r2SCAN meta-GGA predicts that V6FeRu (Cmmm) has a magnetic moment of 0.0 Bohr magnetons per atom.
r2SCAN meta-GGA gives scandium chromium gallium nitride (Sc2Cr4Ga3N3) (C2/c) a magnetic moment of 0.0 Bohr magnetons per atom.